Compound	Symmetry	Case	Functional	Maximum local magnetic moment (PBEsol+U+V) [Bohr magnetons]
monoclinic FeNaK₃Cl₆	P2₁/m, no. 11	element: Fe	PBEsol+U+V (U and V by linear response)	3.56
tetragonal PdNiRb₂F₆	P4/mmm, no. 123	element: Pd	PBEsol+U+V (U and V by linear response)	1.72
monoclinic NiFeO₅As	C2/c, no. 15	element: Ni	PBEsol+U+V (U and V by linear response)	3.91
tetragonal V₂MnO₄	I4₁/a, no. 88	element: V	PBEsol+U+V (U and V by linear response)	4.06
orthorhombic ZnCu₂La₂Ba₂SiO₁₀	Fmm2, no. 42	element: Cu	PBEsol+U+V (U and V by linear response)	0.65